Computed values

Formula & Space group & Functional & Magnetic moment per formula unit [μB] \\
\hline
Ba2HfZrO6 & Fm-3m & r2SCAN & 0.00 \\
TaZn$_3$ & Pm-3m, cubic & r2SCAN & 0.00 \\